Computed values

We ran PET-MAD-S 1.6 (machine-learned potential) on CuLi2Na2FrP2 (C2/m) and found that its unit cell volume (16 atoms) is 414.6 Å³.